Simulation summary

Within r2SCAN shifted to the HSE06 gap, AgBiGe2O6 (space group C2/c) is found to have a n (λ = 589 nm, E at 5° to a) of 2.04, a n(589 nm) nearly ⊥ ab of 2.05 and a real part of the refractive index for E ∥ b at 589 nm of 2.07.

C6H6Br2Cl2CuN4 (space group P2_1/c) was studied in r2SCAN+rVV10 shifted to the HSE06 gap, where its n (λ = 589 nm, E at 22° to a) equals 1.65, its real part of the refractive index for E ∥ b at 589 nm equals 1.82 and its refractive index at 26° from [001] at a wavelength of 589 nm equals 1.96.